Computed values

Task: estimate the PET-OMat-S (machine-learned potential) result for cubic chromium germanide Cr7Ge (space group No. 200) ((001) biaxial strain, ε = +1%) (remark: without LO-TO splitting).
Answer: highest phonon wavenumber at q = 0 (without LO–TO splitting) 312 cm⁻¹